Pb4SnSTe4 in R3m | DFT (LDA) | conventional cell volume (hexagonal axes, Z = 3): 903.5 Å³
BaGa2As2 in R-3m, No. 166 | DFT-PBEsol | conventional cell volume (hexagonal axes, Z = 3): 382.0 Å³ | volume per atom: 25.46 Å³
RbMnF5 in P4/mmm, No. 123 | r²SCAN+U | conventional cell volume (Z = 1): 117.0 Å³ | volume per atom: 16.72 Å³
MoZn7 in Fm-3m, No. 225 | DFT-r2SCAN | conventional cell volume: 456.7 Å³ | number of atoms in the cell: 32 | volume per atom: 14.27 Å³
ZnCd5Te6 in P31m, No. 157 | PET-MAD-S 1.6 (machine-learned potential) | conventional cell volume (Z = 1): 407.9 Å³ | volume per atom: 33.99 Å³
MgZn3O4 in Cm, No. 8 | DFT-PBEsol | conventional cell volume: 379.4 Å³ | number of formula units Z: 4
B2P2O7F2 in P3, No. 143 | DFT-r2SCAN | conventional cell volume: 139.8 Å³ | number of atoms in the cell: 13
SmPdIn in P-62m, No. 189 | DFT-r2SCAN | conventional cell volume (9 atoms): 202.7 Å³